First-principles data

Compound  Symmetry  Functional  Remark  Result
Fe₂NbMgP₂  P4/nmm, tetragonal  DFT-r2SCAN  -  volume of the unit cell (12 atoms) 166.7 Å³
α-cadmium sulfate  -  DFT-PBEsol  -  volume of the unit cell (12 atoms) 147.2 Å³
Ga₉Ge₂SiBiAs₅  P3m1, trigonal  DFT-r2SCAN  -  volume of the unit cell 420.3 Å³; number of formula units Z 1
SnNi₂I₆  R3m, rhombohedral  r2SCAN+rVV10  -  volume of the unit cell (hexagonal axes) 2671 Å³; number of formula units Z 9; volume per atom 32.97 Å³
Ga₄ZnCdO₈  F4̄3m, cubic  DFT-PBEsol  -  volume of the unit cell 614.8 Å³; number of formula units Z 4
B2NAs  R3m  GFN1-xTB (tight binding)  -  volume of the unit cell (hexagonal axes, 12 atoms) 116.7 Å³
Ag₃YLa₂O₆  C2/m, monoclinic  SevenNet-l3i5 (machine-learned potential)  -  volume of the unit cell (Z = 2) 453.2 Å³
wurtzite SiGe  -  DFT-PBE  -  volume of the unit cell 87.67 Å³; number of formula units Z 2; volume per atom 21.92 Å³
alpha-tantalum hemicarbide  P3̄m1, trigonal  DFT-r2SCAN  -  volume of the unit cell (3 atoms) 41.46 Å³
delafossite CuRhO2  R-3m  DFT-PBEsol  -  volume of the unit cell (hexagonal axes) 138.4 Å³; number of formula units Z 3
Ta₂MnCa₂O₈  C2/c, monoclinic  r2SCAN+U  -  volume of the unit cell 655.7 Å³; number of formula units Z 4
Co₃Nb₅  P4/mmm, tetragonal  DFT-r2SCAN  -  volume of the unit cell 125.1 Å³; number of formula units Z 1
Pd₂PtMn  P4/mmm, tetragonal  DFT-PBEsol  -  volume of the unit cell 57.17 Å³; number of atoms in the cell 4; volume per atom 14.29 Å³
In₈Mg₄SbAs₃  Cm, monoclinic  PET-OMat-S (machine-learned potential)  -  volume of the unit cell 834.1 Å³; number of atoms in the cell 32
TmTl₂KCl₆  R3̄, rhombohedral  r2SCAN+rVV10  -  volume of the unit cell (hexagonal axes) 923.7 Å³; number of formula units Z 3; volume per atom 30.79 Å³
TiSi₂O₆  C2, monoclinic  DFT-PBE  -  volume of the unit cell (18 atoms) 276.8 Å³; volume per atom 15.38 Å³
Ga₅Co₂Ba  Immm, orthorhombic  SevenNet-l3i5 (machine-learned potential)  -  volume of the unit cell 298.8 Å³; number of atoms in the cell 16
La2RhAs2  P63/mmc  r2SCAN+rVV10  -  volume of the unit cell 247.8 Å³; number of formula units Z 2; volume per atom 24.78 Å³
MgCs₃Br₅  I4/mcm, tetragonal  DFT (LDA)  -  volume of the unit cell 1297 Å³; number of atoms in the cell 36
Sn₂TiSSe₅  P3m1, trigonal  PBE+D3(BJ)  -  volume of the unit cell (9 atoms) 211.2 Å³
Ni₃Rh₂  I4/mmm, tetragonal  DFT-HSE06  doubtful: the cell isn't fully relaxed  volume of the unit cell (Z = 2) 124.3 Å³
SnInTa₄C₂  P6̄m2, hexagonal  HSEsol  -  volume of the unit cell (Z = 1) 121.6 Å³; volume per atom 15.21 Å³
wurtzite cadmium telluride  -  DFT-PBE  -  volume of the unit cell 145.1 Å³; number of atoms in the cell 4; volume per atom 36.28 Å³
half-Heusler NiMnAs  -  DFT-PBE  -  volume of the unit cell (12 atoms) 178.9 Å³